Simulation summary

At the r2SCAN+DMFT at 1200 K level, Al₃TiO₆ (P1, No. 1) (double counting: following, bands: r2scan, kelvin: 1200) shows a minimum of the magnetic-ion character at the VBM and at the CBM (DMFT, 0 if gapless or if the gap is set by a wide band) of 90 %.
According to PBEsol+DMFT at 600 K with a fixed double counting, Co₄Ni₈CuZn₃ (Pm3̄m, No. 221) (double counting: fixed, kelvin: 600) has a minimum of the magnetic-ion character at the VBM and at the CBM (DMFT, 0 if gapless or if the gap is set by a wide band) of 0.00 % and a mean persistent Co moment (DMFT) of 1.70 μB.
At the r2SCAN+DMFT at 600 K with a fixed double counting level, NbTe₄ (P4/mcc, No. 124) shows a minimum of the magnetic-ion character at the VBM and at the CBM (DMFT, 0 if gapless or if the gap is set by a wide band) of 0.00 %.
At the PBEsol+DMFT at 600 K with a fixed double counting level, CuAu-I-type MnPt shows a minimum of the magnetic-ion character at the VBM and at the CBM (DMFT, 0 if gapless or if the gap is set by a wide band) of 0.00 % and a mean persistent Mn moment (DMFT) of 3.93 μB.
According to r2SCAN+DMFT at 600 K with a fixed double counting, Mn₅B₃ (I4/mcm, No. 140) has a minimum of the magnetic-ion character at the VBM and at the CBM (DMFT, 0 if gapless or if the gap is set by a wide band) of 0.00 %.
At the PBEsol+DMFT at 600 K with a fixed double counting level, Co₂N (Pn3̄m, No. 224) (double counting: fixed, bands: pbesol, kelvin: 600) shows a minimum of the magnetic-ion character at the VBM and at the CBM (DMFT, 0 if gapless or if the gap is set by a wide band) of 0.00 %.
According to PBEsol+DMFT at 600 K with a fixed double counting, Lu₃Co₄Tl₃ (Cmmm, No. 65) (double counting: fixed, kelvin: 600) has a minimum of the magnetic-ion character at the VBM and at the CBM (DMFT, 0 if gapless or if the gap is set by a wide band) of 0.00 %.
At the PBEsol+DMFT at 600 K level, V6O13 (C2/m) shows a minimum of the magnetic-ion character at the VBM and at the CBM (DMFT, 0 if gapless or if the gap is set by a wide band) of 0.00 %.
According to PBEsol+DMFT at 600 K with U = 10 eV, fayalite (Fe₂SiO₄) (u: 10.0, double counting: following, bands: pbesol, kelvin: 600) has a minimum of the magnetic-ion character at the VBM and at the CBM (DMFT, 0 if gapless or if the gap is set by a wide band) of 0.00 %.
According to PBEsol+DMFT at 600 K with a fixed double counting, MnNiAs (Pnma) has a minimum of the magnetic-ion character at the VBM and at the CBM (DMFT, 0 if gapless or if the gap is set by a wide band) of 0.00 % and a mean persistent Mn moment (DMFT) of 3.45 μB.
At the PBEsol+DMFT at 600 K with a fixed double counting level, Hf2V (P-3m1) shows a minimum of the magnetic-ion character at the VBM and at the CBM (DMFT, 0 if gapless or if the gap is set by a wide band) of 0.00 %.
At the r2SCAN+DMFT at 600 K with a fixed double counting level, Y₃VC₂N₂ (P6₃/mmc, No. 194) (double counting: fixed, bands: r2scan, kelvin: 600) shows a minimum of the magnetic-ion character at the VBM and at the CBM (DMFT, 0 if gapless or if the gap is set by a wide band) of 0.00 %.